r2SCAN+rVV10 predicts that Ca (001)/Sc₂O₃ (110) (remark: this method failed a lab check: a work of adhesion's change between two substrates) has a work of separation of 1.19 J/m², a work of adhesion (at most twice the metal's surface energy) of 1.10 J/m² and a contact angle of 0 degrees.
r2SCAN+U predicts that yaroshevskite (V₄Cu₉O₁₈Cl₂) has a Curie temperature of 22 K, a mean field temperature of 87 K, a Curie Weiss temperature of -43 K, a magnon bandwidth of 60 meV, a spin wave stiffness of 57 meV Å² and an exchange stiffness of 0.15 pJ/m.
DFT (r2SCAN) predicts that a neutral missing titanium atom (v_Ti) in Ir₆NbTi₅ (space group Immm) (in the titanium-rich limit) has a defect formation energy of 3.3 eV.
DFT (r2SCAN) predicts that La2NiRh4P3 (space group P-4m2) has a shear modulus of 58.9 GPa, a Young's modulus of 157 GPa, a Poisson ratio of 0.34, a density of 8.30 g/cm³, a hydrostatic bulk modulus of 160 GPa and a universal anisotropy index of 0.19.
r2SCAN+rVV10 gives ordered Sr₀.₅Ca₀.₅InBr₃ (space group R3) an electrons per atom (filled shells, In 5s) of 2.0, a band centre from the valence band top (filled shells, In 5s) of -2.06 eV, an electrons per atom (filled shells, In 5p) of 0.8, an electrons per atom (filled shells, Br 4p) of 5.6 and a band centre from the valence band top (filled shells, Br 4p) of -2.07 eV.
r2SCAN + SOC gives ZrCuSiAs-type ZnLaAsO (remark: The undoped crystal's own electrons and holes change the coefficient by 10 μV/K or more up to 10¹⁸ per cm³ at 900 K, and the second set's often at heavier doping and lower temperature too. Those values hang on the gap, and on giving electrons and holes the same relaxation time. r2SCAN usually makes a gap too narrow. HSE06 gives these bands a gap of 1.21 eV) a undoped conductivity over relaxation time (600 K) of 0.0022 ×10¹⁸ per Ω m s and a undoped conductivity over relaxation time (900 K) of 0.054 ×10¹⁸ per Ω m s.
DFT (r2SCAN) predicts that GaPdNb (space group P6₃/mmc) has a field gradient Vzz (Nb) of -9.83 ×10²¹ V/m², a field gradient's asymmetry (Nb) of 0.00, a quadrupole coupling size (Nb) of 76.0 MHz, a highest NQR line (Nb) of 12.7 MHz, a field gradient Vzz (Pd) of 1.85 ×10²¹ V/m² and a field gradient's asymmetry (Pd) of 0.00.
hybrid DFT (HSE06) gives the barium–tungsten complex (Ba_Hf–W_Hf) in monoclinic hafnium dioxide (space group P2₁/c) (remark: some electrons of Ba_Hf–W_Hf(-3) may be the host's own) a net spin moment (charge -3) of 1 μB.
DFT (r2SCAN) gives zinc titanium nitride (ZnTiN₂) (space group P3m1) a calculated band gap of 1.4 eV.
DFT (r2SCAN) gives double perovskite NbScCa₂O₆ a bulk over shear modulus of 1.74, a longitudinal sound speed of 8.29 km/s, a transverse sound speed of 4.73 km/s, a mean sound speed of 5.25 km/s, a Debye temperature of 680 K and a minimum lattice thermal conductivity of 1.9 W/(m K).
DFT (r2SCAN) gives a GaRh₂BaGe(103) slab (space group I4mm) (outermost layer Rh, subsurface Ga) a work function of 3.5 eV.
DFT (r2SCAN) gives SnTi₃ (space group Cmcm) an elastic constant (C44) of 55.6 GPa, an elastic constant (C55) of 54.1 GPa and an elastic constant (C66) of 34.6 GPa.